Simulation summary

formula; symmetry; system; method; remark; result
Na2TlTbCl6; R3; -; r2SCAN+rVV10; 4f levels left out; "energy above the convex hull 39 meV atom⁻¹; density ρ 3.73 g/cc; formation energy E_f calculated with spin–orbit coupling (SOC) -2.155 eV/atom"
CaMg5Rh6; Immm; -; r²SCAN; -; "L* value 79; CIE 1976 a* coordinate 1; CIELAB b* 5; CIELAB chroma 5"
Y2Re3Rh3B4; P6/mmm; spin-unpolarized; r²SCAN; -; volume per atom 13.4 A^3/atom
Y5In2Bi2; Cmce; -; r2SCAN+rVV10; -; density of states at the Fermi level with spin-orbit coupling 0.41 per eV per atom